Simulation summary

FeGe2 (iron digermanide), (100) film, about 9 Å thick, with Pb for the outermost Ge by HSE06 hybrid DFT (remark: doubtful) → work function φ 3.93 eV
Bi3Co3O11 [#201] by r2SCAN meta-GGA → volume 10.6 Å³/atom
RbFe3(SeO4)2(OH)6 [#166] by r2SCAN+U → average on-site IFC (Rb) 60 N/m, average on-site IFC (Fe) 261 N/m, average on-site IFC (H) 266 N/m, average on-site IFC (Se) 927 N/m, average on-site IFC (O) 316 N/m
YSn2 [#65] by r2SCAN meta-GGA → electronic DOS at the Fermi energy 0.37 per eV per atom
CaMg4 [Immm] by r2SCAN meta-GGA → ρ × λ (worst axis) 16.9 ×10⁻¹⁶ Ω m²
ZnGa2GeN4 [I-42m] by a photodiode's simulation (drift-diffusion, with HSE06's gap and carriers and r2SCAN's spectrum) (remark: for evenly absorbed light, since the calculation absorbs none) → bandwidth (BW) as a photodiode 54.30 GHz, J_sat 23099.7 A/cm²
La3Ru2Sn2 [#71], 119Sn Mössbauer spectrum by r2SCAN meta-GGA → tin isomer shift referenced to SnO2 or CaSnO3 1.84 mm/s, quadrupole splitting ΔE_Q of Sn 0.51 mm/s, principal EFG component V_zz at the Sn site -5.79 ×10²¹ V/m², asymmetry parameter η of the Sn EFG tensor 0.64
Ba2Ag2Au15 [R-3m] by r2SCAN meta-GGA → small-sphere absorption in water over the 400–700 nm range 29 μm²/μm³, small-sphere absorption in water over the 700–1350 nm range 4.3 μm²/μm³